First-principles data

When AlOI (aluminum oxyiodide) in Pmmn, no. 59 is calculated with rev-vdW-DF2, the conventional cell volume is 115.9 Å³, the number of atoms in the cell is 6 and the volume per atom is 19.32 Å³. We ran r2SCAN on TaCo₈ in I4/mmm, no. 139 and found that its conventional cell volume (Z = 2) is 204.8 Å³. We ran r2SCAN+SOC on Mg2ZnSe2Te in I-4m2 and found that its conventional cell volume is 327.9 Å³, its number of formula units Z is 2 and its volume per atom is 27.32 Å³. When SrNiF₅ in P2₁2₁2₁, no. 19 is calculated with r2SCAN+U, the conventional cell volume is 349.2 Å³ and the number of formula units Z is 4.